Calculated properties

Q: What does PET-OMat-S+D3(BJ) (machine-learned potential) give for RbAgSe in P63/mmc?
A: The min. optical phonon freq. at Γ (imag. as negative) is 43.72 cm^-1.

Q: What does PBEsol give for BaLaNi2As2 in No. 164?
A: The min. optical phonon freq. at Γ (imag. as negative) is 72.81 cm^-1.

Q: What does HSE06+D3 give for InSiS3 in P-31m (-0.5% biaxial strain in the (0001) plane)?
A: The min. optical phonon freq. at Γ (imag. as negative) is 56.41 cm^-1.

Task: estimate the r²SCAN result for La4Lu2O9 in No. 156.
Answer: min. optical phonon freq. at Γ (imag. as negative) 46.13 cm^-1

Task: estimate the r²SCAN result for La6Cu3Ni in No. 38 (+1% strain applied along the [010] axis).
Answer: min. optical phonon freq. at Γ (imag. as negative) -37.20 cm^-1

Task: estimate the r²SCAN result for Ta3In in No. 123 (-2.4% equibiaxial strain in (100)).
Answer: min. optical phonon freq. at Γ (imag. as negative) 109.0 cm^-1

Task: estimate the WC result for MgZrAuZn in No. 216.
Answer: min. optical phonon freq. at Γ (imag. as negative) 111.7 cm^-1

Q: What does HSE06 give for MgSc2Pd3 in No. 123 (at p = 5 GPa)?
A: The min. optical phonon freq. at Γ (imag. as negative) is 88.65 cm^-1.

Q: What does SOGGA give for GeSi10C in No. 156 (-2% equibiaxial strain in (0001))?
A: The min. optical phonon freq. at Γ (imag. as negative) is 60.13 cm^-1.

Q: What does MACE-MPA-0 (machine-learned potential) give for Ta4Nb3 in No. 139?
A: The min. optical phonon freq. at Γ (imag. as negative) is 38.90 cm^-1.

Task: estimate the r2SCAN+D3(BJ)-ATM result for CsCN in Pmmn.
Answer: min. optical phonon freq. at Γ (imag. as negative) 24.24 cm^-1, average high-frequency dielectric constant 2.091 and mean long-wavelength refractive index 1.446

Q: What does PBEsol give for CrZnAl2 in No. 119 (in the unit cell of WZnAl2)?
A: The min. optical phonon freq. at Γ (imag. as negative) is 160.7 cm^-1.